Calculations on Ru₂MgSc₃ (P4/mmm) with r2SCAN yield a cell volume V (Z = 1) of 113.3 Å³. Calculations on Cu₂Y₃Mg₄ (C2/m) with r2SCAN yield a conventional cell volume (Z = 2) of 426.8 Å³ and a volume per atom of 23.71 Å³. With PBE+D3(BJ), we obtain for Bi₂Sb₂SeTe₅ (Pm) a volume of the conventional unit cell of 318.2 Å³ and a number of formula units Z of 1. Calculations on ZnBeSi₂Sb₄ (I-4) with PBEsol yield a unit cell volume (Z = 2) of 408.9 Å³. With MACE-MPA-0 (machine-learned potential), we obtain for ordered AlIn₀.₅Ga₀.₅O₃ (P-6m2) a unit cell volume of 112.2 Å³ and a number of atoms in the cell of 10. Calculations on W₄VNb₃Zr₄ (P2/m) with r2SCAN yield a unit cell volume of 225.9 Å³, a number of formula units Z of 1 and a volume per atom of 18.82 Å³. With vdW-DF3-opt2, we obtain for NiHfSi₃ (Cmmm) a unit cell volume (20 atoms) of 296.0 Å³. With BEEF-vdW, we obtain for ordered Hg₀.₇₅Mg₀.₂₅Se₀.₅Te₀.₅ (R3m) a cell volume V (hexagonal axes, 24 atoms) of 812.7 Å³. With r2SCAN+U, we obtain for WNiPb₂O₆ (R3) a cell volume (hexagonal axes) of 378.6 Å³ and a number of atoms in the cell of 30. Calculations on Bi₂Ca₂Ra₂S (I4/mmm) with r2SCAN+rVV10 yield a volume of the unit cell (14 atoms) of 524.2 Å³ and a volume per atom of 37.44 Å³. With TPSS, we obtain for SnPb3Se4 (Pm-3m) a unit-cell volume (Z = 1) of 233.8 Å³. With PBEsol, we obtain for Zr₄P₃O (Cmmm) a cell volume of 263.3 Å³, a number of formula units Z of 2 and a volume per atom of 16.46 Å³. With r2SCAN, we obtain for gamma-Ca2SiO4 (Pnma) a cell volume of 383.9 Å³ and a number of atoms in the cell of 28. Calculations on Ti₃Hf₂KC₄O₂ (P-3m1) with r2SCAN yield a volume of the conventional unit cell of 141.5 Å³ and a number of formula units Z of 1. Calculations on RhTm₂Ge₂ (C2/m) with r2SCAN yield a unit cell volume of 394.2 Å³, a number of atoms in the cell of 20 and a volume per atom of 19.71 Å³. With HSEsol, we obtain for Eu2O2(SO4) (C2/c) a unit cell volume of 433.4 Å³ and a number of formula units Z of 4. With r2SCAN, we obtain for In₂TiZr₉ (Pmmm) a cell volume of 269.5 Å³ and a number of formula units Z of 1. With r2SCAN+D3(BJ), we obtain for ThAg₂Rb₂O₄ (C2/m) a cell volume V of 345.2 Å³, a number of formula units Z of 2 and a volume per atom of 19.18 Å³. Calculations on L10 CuNi with PBEsol yield a volume of the unit cell of 21.54 Å³, a number of atoms in the cell of 2 and a volume per atom of 10.77 Å³. With HSE06, we obtain for Zn₂MgO₃ (P-3m1) a unit cell volume of 57.60 Å³ and a number of atoms in the cell of 6. Calculations on Bi₂Se₂Te (Immm) with HSE06+D3(BJ) yield a cell volume of 308.7 Å³ and a number of formula units Z of 2. Calculations on Ga₃RuSc₄ (P4/mmm) with r2SCAN yield a cell volume of 144.7 Å³ and a number of formula units Z of 1. With HSE06+D3(BJ), we obtain for WNb₂TaSe₈ (Pmm2) a volume of the unit cell of 241.8 Å³ and a number of formula units Z of 1. Calculations on Ta2Nb2Co (I4/mmm) with PBEsol (remark: doubtful: it relaxed to a cell whose proportions differ from the given one's by over 8%) yield a volume of the unit cell (Z = 2) of 160.0 Å³. Calculations on Pb4HfZrTi2O12 (Imm2) with MACE-MPA-0 (machine-learned potential) yield a unit cell volume of 580.6 Å³ and a number of formula units Z of 2. With r2SCAN, we obtain for Au₄CoSc₅ (P4/mmm) a unit cell volume (10 atoms) of 186.7 Å³. Calculations on V₄BaSb₁₂ (Im-3) with r2SCAN yield a cell volume of 905.1 Å³, a number of atoms in the cell of 34 and a volume per atom of 26.62 Å³. Calculations on SrB₂ (P6/mmm) with r2SCAN yield a cell volume (Z = 1) of 41.92 Å³. With rev-vdW-DF2, we obtain for HfSnSSe3 (Cm) a unit cell volume (12 atoms) of 302.1 Å³. Calculations on Pd₇Li₄Ge₆ (Im-3m) with r2SCAN yield a volume of the unit cell of 531.1 Å³ and a number of formula units Z of 2. With PBEsol, we obtain for layered hexagonal MoMgN₂ a conventional cell volume of 76.46 Å³ and a number of formula units Z of 2. With vdW-DF3-opt1, we obtain for PbCd₂SrTeSe₃ (Pm) a conventional cell volume of 249.4 Å³ and a number of atoms in the cell of 8.